Crystal; Symmetry; Method; Remark; Result
AgIr2O6; P-31m; DFT-r2SCAN; -; "elongation of the equilibrium morphology 1; flatness of the Wulff polyhedron 2.18; weighted surface energy of the Wulff shape 0.676 J m⁻²; formation energy of a 5 nm nanoparticle -0.557 eV/atom; sphericity of the Wulff shape 0.83"
ThGe₂ (thorium digermanide); Cmmm; r²SCAN+rVV10; with most of the surface rearranged; "elongation of the equilibrium morphology 1.05; flatness of the Wulff polyhedron 1.16; dominant facet family's share of the equilibrium crystal shape (ECS) area 17 %; weighted surface energy of the Wulff shape 1.301 J m⁻²; formation energy of a 5 nm nanoparticle -0.454 eV/atom; sphericity of the Wulff shape 0.96"
ordered Mg₀.₂₅Cd₀.₇₅Te; P4̄3m; r²SCAN+rVV10; -; "elongation of the equilibrium morphology 1; flatness of the Wulff polyhedron 1; weighted surface energy of the Wulff shape 0.40 J m⁻²; formation energy of a 5 nm nanoparticle -0.531 eV/atom; sphericity of the Wulff shape 0.928"
PdPr₃Pt₈; R3m; DFT-r2SCAN; -; "elongation of the equilibrium morphology 1; flatness of the Wulff polyhedron 1.065; dominant facet family's share of the equilibrium crystal shape (ECS) area 26 %; weighted surface energy of the Wulff shape 1.50 J m⁻²; formation energy of a 5 nm nanoparticle -0.738 eV/atom"
Au₂BaO₄; I4₁/a; r²SCAN+U; -; "elongation of the equilibrium morphology 1.16; flatness of the Wulff polyhedron 1; weighted surface energy of the Wulff shape 1.18 J m⁻²; formation energy of a 5 nm nanoparticle -1.158 eV/atom; sphericity of the Wulff shape 0.94; contribution of {001} to the surface area of the equilibrium crystal shape (ECS) 6.6 %"
Ga₂Hg₅Se₈; I4̄m2; r²SCAN+rVV10; -; "elongation of the equilibrium morphology 1; flatness of the Wulff polyhedron 1.13; dominant facet family's share of the equilibrium crystal shape (ECS) area 47 %; weighted surface energy of the Wulff shape 0.36 J m⁻²; formation energy of a 5 nm nanoparticle -0.314 eV/atom; sphericity of the Wulff shape 0.93"
Ba₄Te₃; Pm3̄m; r²SCAN+rVV10; -; "elongation of the equilibrium morphology 1; flatness of the Wulff polyhedron 1; weighted surface energy of the Wulff shape 0.36 J m⁻²; formation energy of a 5 nm nanoparticle -1.586 eV/atom"
Co₄NiZr₅; P4/mmm; DFT-r2SCAN; -; "elongation of the equilibrium morphology 1; flatness of the Wulff polyhedron 1.03; weighted surface energy of the Wulff shape 1.91 J m⁻²; formation energy of a 5 nm nanoparticle -0.059 eV/atom; sphericity of the Wulff shape 0.93"
Ba3Au3Zn; C2/m; r²SCAN+rVV10; -; "elongation of the equilibrium morphology 1.09; flatness of the Wulff polyhedron 1.149; dominant facet family's share of the equilibrium crystal shape (ECS) area 26 %; weighted surface energy of the Wulff shape 0.61 J m⁻²; formation energy of a 5 nm nanoparticle -0.505 eV/atom; sphericity of the Wulff shape 0.92"
InNTi₂; P6₃/mmc; DFT-r2SCAN; -; "elongation of the equilibrium morphology 1.26; flatness of the Wulff polyhedron 1; dominant facet family's share of the equilibrium crystal shape (ECS) area 43 %; weighted surface energy of the Wulff shape 1.64 J m⁻²; formation energy of a 5 nm nanoparticle -1.020 eV/atom; sphericity of the Wulff shape 0.92"
Sb₄Te₃; R3̄m; r²SCAN+D4; -; "elongation of the equilibrium morphology 1; flatness of the Wulff polyhedron 2.85; dominant facet family's share of the equilibrium crystal shape (ECS) area 57 %; weighted surface energy of the Wulff shape 0.25 J m⁻²; formation energy of a 5 nm nanoparticle -0.006 eV/atom; sphericity of the Wulff shape 0.74"
MoSc₂; P4/nmm; DFT-r2SCAN; -; "elongation of the equilibrium morphology 1; flatness of the Wulff polyhedron 1.5; dominant facet family's share of the equilibrium crystal shape (ECS) area 35 %; weighted surface energy of the Wulff shape 1.38 J m⁻²; formation energy of a 5 nm nanoparticle 0.288 eV/atom; sphericity of the Wulff shape 0.91"